{"formula": "Hf5Se8", "sg": "C2/m", "xc": "r²SCAN", "mean density of states in a window of roughly ±0.4 eV centred on EF [states/eV per atom]": 0.378}
{"formula": "C20H40CoN4O12", "sg": "P-1", "xc": "r²SCAN+rVV10", "Pugh ratio (K/G)": 2.27, "speed of longitudinal sound waves [km/s]": 3.78, "shear wave velocity [km/s]": 1.99, "vm [km/s]": 2.22, "ΘD [K]": 323, "minimum lattice thermal conductivity κ_min [W/mK]": 1.0}
{"formula": "Mg2GeO4 (magnesium orthogermanate)", "sg": "Imma", "xc": "G0W0 with spin-orbit coupling", "theoretical band gap [eV]": 6.07, "expt.": "Mg2GeO4 (spinel, Fd-3m): optical gap 5.1 eV (film, spectroscopic ellipsometry)"}
{"formula": "Hg2Cd2ZnTe5", "sg": "C2", "case": "(100) surface", "xc": "r²SCAN+rVV10", "surface energy γ [J/m2]": 0.32}
{"formula": "SrMgGa4(11-20)", "sg": "P-6m2", "case": "6.6 Å film", "xc": "GGA-PBEsol", "surface energy γ [J/m2]": 0.77}
{"formula": "BiSbS3", "sg": "Pnma", "case": "(100) surface, ending in S over Sb", "xc": "r²SCAN+rVV10", "mean of the two principal surface stresses (tension positive) [N/m]": 0.2}
{"formula": "Na4GaCl5", "sg": "C2/m", "case": "-1% biaxial strain in the (001) plane", "xc": "GGA-PBEsol", "hole eff. mass (directional harmonic avg.) [m₀]": 2.030, "strain energy per atom [meV/atom]": 0.953, "mean biaxial stress (tension positive) [GPa]": -0.490}
{"formula": "FrBiBr6", "sg": "R-3", "case": "+1.5% biaxial strain in the (11-20) plane", "xc": "r²SCAN+rVV10", "strain energy per atom [meV/atom]": 1.326, "mean biaxial stress (tension positive) [GPa]": 0.380}
{"formula": "VNi3Ir", "sg": "Cm", "xc": "r²SCAN", "size of the spin moment per nickel atom with spin-orbit interaction included [μB]": 0.48, "size of the spin moment per iridium atom with spin-orbit interaction included [μB]": 0.21, "net spin magnetisation including spin-orbit coupling [μB per formula unit]": 1.48}
{"formula": "Mg3HfAu4", "sg": "P4/mmm", "xc": "MACE-MPA-0 (machine-learned potential)", "formation enthalpy [eV/atom]": -0.57}
{"formula": "SrCaF4", "sg": "P4/mmm", "case": "at 600 K", "xc": "r²SCAN", "cubic anharmonicity of the forces at classical thermal amplitudes as a percentage of the harmonic term": 28, "percent 4-phonon contribution to τ⁻¹ of heat-carrying phonons": 17, "Wigner coherence term as a percentage of total κL": 16}
{"formula": "ScTaCo2Bi2", "sg": "Pmn21", "case": "(100) surface, 4.3 Å film", "xc": "MACE-MPA-0 (machine-learned potential)", "surface energy γ [J/m2]": 1.07}
{"formula": "ZnAgCu", "sg": "I4mm", "xc": "r²SCAN", "V/N [Å^3/atom]": 14.1}
{"formula": "HfMnZn4", "sg": "F-43m", "xc": "r²SCAN", "unscreened intraband plasma energy [eV]": 2.24, "first (lowest) plasmon energy [eV]": 12.94, "plasmonic figure of merit −ε′/ε″ at 633 nm": 0.25, "opaque-surface solar absorptance α_sol [%]": 39, "visible light transmittance of a 10 nm film [%]": 26, "average interband contribution to Im(ε) in the 800–2500 nm range": 54}
{"formula": "Li5BrCl4", "sg": "C2/m", "xc": "r²SCAN", "mean Bader charge on lithium atoms [e]": 0.91, "mean Bader charge on bromine atoms [e]": -0.89, "mean Bader charge on chlorine atoms [e]": -0.92}
{"formula": "Hg2P2O7·2H2O", "sg": "P-1", "xc": "r²SCAN", "single-crystal elastic constant C44 [GPa]": 22.3, "single-crystal elastic constant C55 [GPa]": 20.2, "single-crystal elastic constant C66 [GPa]": 24.5, "single-crystal elastic constant C14 [GPa]": 5.6, "single-crystal elastic constant C15 [GPa]": -2.2, "single-crystal elastic constant C16 [GPa]": 1.2}
{"formula": "Ni4Mg3In5", "sg": "P-43m", "xc": "GGA-PBEsol", "lowest Γ-point phonon frequency excluding acoustic modes (imaginary reported as negative) [1/cm]": 85.29}
{"formula": "Cu2V3(P5TeO20)(PO4)", "sg": "P1", "xc": "r²SCAN+U", "V/N [Å^3/atom]": 12.0}
{"formula": "Ag2ZnSnS4 (silver zinc tin sulfide)", "sg": "I-42m", "xc": "HSE", "theoretical widest band gap in the vicinity of the Fermi level [eV]": 1.452, "theoretical gap between the highest occupied and lowest unoccupied levels [eV]": 1.452}
{"formula": "Ge0.15As0.34Se0.51 glass", "xc": "r²SCAN+rVV10", "remark": "a learned potential made the glass", "harmonic specific heat at 100 K [J g⁻¹ K⁻¹]": 0.220, "harmonic specific heat at 150 K [J g⁻¹ K⁻¹]": 0.266, "harmonic specific heat at 200 K [J g⁻¹ K⁻¹]": 0.288, "harmonic specific heat at 250 K [J g⁻¹ K⁻¹]": 0.301, "harmonic specific heat at 300 K [J g⁻¹ K⁻¹]": 0.308, "harmonic specific heat at 400 K [J g⁻¹ K⁻¹]": 0.315}
{"formula": "GaCrRuO6", "sg": "P42nm", "xc": "r²SCAN with spin–orbit coupling", "chromium orbital moment m_orb for S ∥ c [μB]": -0.035}
{"formula": "zinc-blende gallium antimonide", "case": "H_i-Be_Ga", "xc": "r²SCAN", "pair binding energy for (Be_Ga-H_i)× from Be_Ga′ + H_i• (positive if bound) [eV]": 0.49}
{"formula": "Ti3Co2Ag", "sg": "P4/mmm", "xc": "r²SCAN", "site-projected magnetic moment of Co [μB]": 1.33, "site-projected magnetic moment of Ag [μB]": 0.04}
{"formula": "Cs2BeHfTe4", "sg": "Fddd", "xc": "r²SCAN+rVV10", "E above hull [meV/atom]": 32, "cohesion energy [eV/atom]": 3.77, "density ρ [g/cm^3]": 4.97, "energy of formation including the spin-orbit interaction [eV/atom]": -0.999}
{"formula": "hafnium zirconium yttrium oxynitride glass (Zr/(Hf+Zr+Y) = 0.35, Y/(Hf+Zr+Y) = 0.21, N/(N+O) = 0.08)", "xc": "r²SCAN+rVV10", "remark": "a learned potential made the glass", "harmonic specific heat at 500 K [J g⁻¹ K⁻¹]": 0.400, "harmonic specific heat at 600 K [J g⁻¹ K⁻¹]": 0.413}
{"formula": "α-rubidium azide(112)", "xc": "r²SCAN", "surface energy γ [J/m2]": 0.19}
{"formula": "CsKIBr", "sg": "R3m", "xc": "r²SCAN shifted to the HSE06 gap with spin–orbit coupling", "E_onset (direct absorption, α = 1/μm) [eV]": 4.75, "theoretical absorption threshold measured from the band-gap energy [eV]": 0.15, "E_onset (direct absorption, α = 10/μm) [eV]": 5.60, "linear absorption coefficient (direct transitions, 589 nm) [per μm]": 0.00, "ideal solar cell efficiency for a 0.5 μm thick absorber with direct absorption only [%]": 0.0}
{"formula": "Ga2BN2P", "sg": "Imm2", "case": "+2% uniaxial strain along [001], other dimensions held", "xc": "r²SCAN", "mean distance to the closest neighbouring atom [angstrom]": 1.800, "minimum first-shell distance around P [angstrom]": 2.002, "largest P–ligand distance in the first coordination shell [angstrom]": 2.002}
{"formula": "MgFe4P12O36", "sg": "P1", "xc": "HSE", "theoretical single-spin-channel band gap [eV]": 3.75}
{"formula": "CrAu5", "sg": "P2/m", "xc": "GGA-PBEsol", "remark": "not the ground state; doubtful: it relaxed to a cell whose proportions differ from the given one's by over 8%", "bulk modulus B [GPa]": 163}
{"formula": "KUO3Br", "sg": "Cmcm", "xc": "r²SCAN", "energy offset between the first and second valence bands [eV]": 0.23}
{"formula": "LaMgZnAl", "sg": "F-43m", "xc": "r²SCAN", "mean Bader atomic volume of lanthanum [Å³]": 24.0, "mean Bader atomic volume of magnesium [Å³]": 7.7, "mean Bader atomic volume of zinc [Å³]": 26.4, "mean Bader atomic volume of aluminum [Å³]": 32.5}